{"compound": "Cs1 Ir1 O8 S2", "space_group": "C2/m", "method": "r²SCAN", "S–O nearest-neighbor distance [Å]": 1.45, "Ir–O nearest-neighbor distance [Å]": 2.04, "Cs–O nearest-neighbor distance [Å]": 3.17}